{"formula": "GaSb-I", "xc": "GGA-PBEsol", "unit cell volume (8 atoms) [Å³]": 228.3}
{"formula": "Ge2Sn2SeTe3", "sg": "P4mm", "xc": "GGA-PBEsol", "unit cell volume [Å³]": 219.7, "number of atoms in the cell": 8, "volume per atom [Å³]": 27.46}
{"formula": "Pt10GaPb", "sg": "Pmmm", "xc": "HSE", "unit cell volume [Å³]": 187.8, "number of formula units Z": 1}
{"formula": "Si2CSn", "sg": "Pmm2", "xc": "PET-OMat-S (machine-learned potential)", "unit cell volume [Å³]": 145.4, "number of formula units Z": 2}
{"formula": "Ta4CuAgAl6", "sg": "C2/m", "xc": "SOGGA", "unit cell volume (24 atoms) [Å³]": 374.8, "volume per atom [Å³]": 15.62}
{"formula": "In2SiS5", "sg": "P63/mmc", "xc": "r2SCAN+rVV10", "unit cell volume (Z = 2) [Å³]": 345.0, "volume per atom [Å³]": 21.56}
{"formula": "Cd2YPt", "sg": "Cmcm", "xc": "PET-OMat-S (machine-learned potential)", "unit cell volume [Å³]": 356.8, "number of atoms in the cell": 16}
{"formula": "CdHf3N4", "sg": "Pm-3m", "xc": "GGA-PBEsol", "unit cell volume (8 atoms) [Å³]": 94.12, "volume per atom [Å³]": 11.77}
{"formula": "TiTaAlB6", "sg": "P-6m2", "xc": "GGA-PBE", "unit cell volume (Z = 1) [Å³]": 78.48}
{"formula": "Cr3F7", "sg": "C2/m", "xc": "r2SCAN+U", "unit cell volume (40 atoms) [Å³]": 523.2}
{"formula": "Li2PdSi", "sg": "R-3m", "xc": "r²SCAN", "unit cell volume (hexagonal axes, Z = 6) [Å³]": 317.0}
{"formula": "NaSn2Sb2", "sg": "R-3m", "xc": "r2SCAN+rVV10", "unit cell volume (hexagonal axes) [Å³]": 453.2, "number of atoms in the cell": 15}
{"formula": "Ir3Pt", "sg": "Cmmm", "xc": "GGA-PBE", "unit cell volume [Å³]": 118.2, "number of atoms in the cell": 8}
{"formula": "Cs3Dy2YTe6", "sg": "C2/m", "xc": "r2SCAN+rVV10", "unit cell volume [Å³]": 929.3, "number of atoms in the cell": 24}
{"formula": "Ca2STe", "sg": "R3m", "xc": "LDA", "unit cell volume (hexagonal axes) [Å³]": 309.9, "number of formula units Z": 3}
{"formula": "SiO2", "sg": "C2/m", "xc": "r²SCAN", "unit cell volume (96 atoms) [Å³]": 1897, "volume per atom [Å³]": 19.76}